First-principles data

vdW-DF2 gives tetragonal Co1 Mg2 Mn1 N2 Ni4 [I4/mmm, tetragonal] (remark: not the ground state) a unit cell volume of 241.3 Å³ and a number of atoms in the cell of 20. r²SCAN+rVV10 predicts that monoclinic Na3 Te6 Ti1 V2 [C2/m, monoclinic] has a unit cell volume (Z = 2) of 628.1 Å³. r²SCAN+D3(BJ) predicts that cubic strontium boride [Pm-3m, cubic] has a unit cell volume of 72.78 Å³, a number of atoms in the cell of 7 and a volume per atom of 10.40 Å³. r²SCAN+rVV10 gives K2HfMo3Se6S2 [P-6m2] a unit cell volume (14 atoms) of 338.5 Å³ and a volume per atom of 24.18 Å³.